DFT results

- Cu4TiMg (F-43m): SCAN unit cell volume 317.8 Å³, number of atoms in the cell 24
- GaKOS (Pmm2): PBEsol+D3(BJ) unit cell volume 79.87 Å³, number of atoms in the cell 4
- Ir2Ag5 (C2/m): HSE06 cell volume V (14 atoms) 234.3 Å³, volume per atom 16.73 Å³
- V3TiN4 (Pm-3m): r²SCAN volume of the conventional unit cell 70.97 Å³, number of atoms in the cell 8
- Mo2Ti3Nb4 (P-3m1): PBEsol unit cell volume (Z = 1) 148.6 Å³
- Mn2AsBr (R-3m): r2SCAN+U+rVV10 unit cell volume (hexagonal axes) 620.2 Å³, number of formula units Z 6
- CuSiP2 (I-42d): PBEsol volume of the conventional unit cell 280.6 Å³, number of formula units Z 4, volume per atom 17.54 Å³
- AgMg14Sb (P-6m2): PBEsol unit-cell volume (16 atoms) 347.9 Å³
- CdSnMg2Se4 (P4/mmm): PBEsol volume of the conventional unit cell 180.4 Å³, number of formula units Z 1
- Mg3GeN3 (R-3): PBEsol unit-cell volume (hexagonal axes) 556.2 Å³, number of atoms in the cell 42
- BiTl5Se4 (C2/m): r2SCAN+rVV10 cell volume V (Z = 2) 611.6 Å³, volume per atom 30.58 Å³
- FeB4 (Pnnm): r²SCAN unit cell volume (10 atoms) 71.10 Å³
- CsCdN3O6 (R3): r2SCAN+rVV10 conventional cell volume (hexagonal axes, 33 atoms) 472.2 Å³
- Hf3Zr3CoGa2 (P-62m): r²SCAN unit-cell volume 175.6 Å³, number of formula units Z 1, volume per atom 19.51 Å³
- Pt2Sc (I41/amd): r²SCAN conventional cell volume (24 atoms) 391.2 Å³, volume per atom 16.30 Å³
- InZnMn6C2 (P4/mmm): MACE-MPA-0 (machine-learned potential) unit cell volume 121.0 Å³, number of formula units Z 1
- Sn2Ga3PdCa3 (P-62m): r²SCAN unit-cell volume 205.0 Å³, number of formula units Z 1
- Sn5GeSi2 (Cm): r²SCAN volume of the unit cell (16 atoms) 471.9 Å³
- Ga3Ag5Mg2 (R-3m): PBE conventional cell volume (hexagonal axes, Z = 3) 551.1 Å³
- CrCuSe2 (R3m): PBEsol unit-cell volume (hexagonal axes, Z = 3) 220.2 Å³, volume per atom 18.35 Å³
- Sb2Se2S (Pnma): r2SCAN+D4 cell volume V (Z = 4) 549.6 Å³
- Al2KCsTe4 (C2): r²SCAN cell volume (16 atoms) 640.6 Å³
- cubic Laves phase Zn2Hf: MACE-MPA-0 (machine-learned potential) cell volume (Z = 8) 394.3 Å³, volume per atom 16.43 Å³
- InBr3 (R-3c): PET-OMat-S (machine-learned potential) unit cell volume (hexagonal axes, 24 atoms) 754.6 Å³